Computed values

According to HSE, LaHoPdSe3 (P21/m) (remark: 4f levels left out) has a theoretical direct band gap of 0.55 eV. At the r²SCAN level, Cu3Ga7 (Im-3m) shows a modulus of elasticity in shear of 26.8 GPa, an elastic modulus (E) of 72.8 GPa, a Poisson's ratio of 0.36, a density of 7.13 g cm⁻³, an incompressibility K of 86.6 GPa and a universal elastic anisotropy (AU) of 0.03. At the mBEEF level, the (110) surface of Pd2AgSb (Fm-3m) (11.4 Å film) shows a workfunction of 4.7 eV. At the r²SCAN level, SrSnV2O8 (C2/c) shows an electron effective mass along b of 1.6 mₑ, an electron effective mass along a direction 3° from [001] of 3.6 mₑ and a me* (3° from a*) of 21 mₑ. According to r²SCAN, the (11-20) surface of MgZrO3 (R3c) (ending in O over 2 O) has a surface formation energy of 1.7 J m-2. According to r²SCAN+U, grattarolaite (Fe₃O₃(PO₄)) (temp. 300 K) has a cubic anharmonic force as a percentage of the harmonic force at classical thermal displacements of 15, a percent of heat-carrying phonon scattering due to four-phonon processes of 28 and a tunnelling contribution as a percentage of thermal conductivity of 9. At the MACE-MPA-0 (machine-learned potential) level, ZrRhNiZn (#216) shows a minimum optical phonon frequency ω_min at the Γ point (imaginary modes negative) of 135.7 cm⁻¹. According to r²SCAN, W₃MoB₄ (#44) has a n(W 5d) per atom summed over filled states of 4.9, an occupied W 5d band center relative to the Fermi level of -4.34 eV, a n(Mo 4d) per atom summed over filled states of 5.2, an occupied Mo 4d band center relative to the Fermi level of -4.03 eV, a n(B 2p) per atom summed over filled states of 2.5 and an occupied B 2p band center relative to the Fermi level of -6.04 eV. At the r²SCAN level, Ca5Ga2Sn (I4/mcm) shows a volume per atom of 30 Å³ per atom. According to HSE, Cs2SnCl2At2 (I4/mmm) has a me* of 0.30 mₑ. According to OFR2, Ta₄WRu (#123) (remark: doubtful: it includes the strain energy of another functional's geometry) has a formation energy of -0.2 eV atom⁻¹. According to r²SCAN, alumina covered by crystalline MoNb, interfacial oxygen 2 nm⁻² (remark: a learned potential made the glass; this method failed its lab check) has a WF_eff of 4.073 eV. At the r²SCAN level, Zr₂ON₂ (#1) shows a highest polar LO phonon frequency of 769 cm⁻¹. At the r²SCAN+rVV10 with HSE06 band edges level, Ag on Ba's site in BaAgTeF (P4/nmm) (in the growth that favours it most) shows a defect formation energy at the valence band maximum (q = 0) of 1.44 eV, a defect formation energy at the valence band maximum (q = -1) of 1.51 eV, a defect formation energy at the valence band maximum (q = -2) of 4.32 eV and a defect formation energy at the valence band maximum (q = -3) of 6.96 eV. According to r²SCAN, Sr2Rh5Si4 (Fmmm) has a ρ × λ (worst axis) of 30.8 ×10⁻¹⁶ Ω m². According to r²SCAN, Mo₄Rh₃Ir₂ (#12) has a real part of the dielectric function at 633 nm of -7.2 and an imaginary dielectric function ε2(633 nm) of 43.